TM gives Ti3AlC2 (P63/mmc) a unit cell volume (Z = 2) of 150.8 Å³.
rMS-RPBEl gives Au4CuZnGa2 (P4/mmm) a unit cell volume of 125.1 Å³ and a number of atoms in the cell of 8.
r²SCAN+rVV10 predicts that PdBrCl (R-3, rhombohedral) has a unit cell volume (hexagonal axes) of 1341 Å³, a number of atoms in the cell of 54 and a volume per atom of 24.83 Å³.
DFT (PBEsol) predicts that In5N3PAs (R3m, rhombohedral) has a unit cell volume (hexagonal axes, Z = 3) of 583.7 Å³.
PET-OMat-S (machine-learned potential) gives ZrTi3Co2Pb2 (Pm, monoclinic) a unit cell volume of 149.5 Å³ and a number of formula units Z of 1.
PET-MAD-S 1.6 (machine-learned potential) gives HfGe2Si3N8 (Pm) a unit cell volume (14 atoms) of 167.3 Å³ and a volume per atom of 11.95 Å³.
PET-OMAD-S (machine-learned potential) predicts that Si2S3O (C2, monoclinic) has a unit cell volume of 244.2 Å³ and a number of atoms in the cell of 12.
DFT (r2SCAN) gives Pu2TcN3 (Immm) a unit cell volume (Z = 2) of 162.8 Å³.
r²SCAN+SOC predicts that Sc2Pd2ZnAu (Amm2, orthorhombic) has a unit cell volume of 204.4 Å³ and a number of atoms in the cell of 12.
DFT (LDA) predicts that K3TaSe4 (I-42m) has a unit cell volume of 607.6 Å³, a number of formula units Z of 2 and a volume per atom of 37.97 Å³.
DFT (r2SCAN) gives Th2C3 (I-43d, cubic) a unit cell volume (Z = 8) of 629.2 Å³.
SevenNet-l3i5+D3(BJ) (machine-learned potential) predicts that WS3 (P4/nmm) (remark: doubtful: it relaxed to a cell whose proportions differ from the given one's by over 8%) has a unit cell volume of 238.0 Å³, a number of formula units Z of 2 and a volume per atom of 29.75 Å³.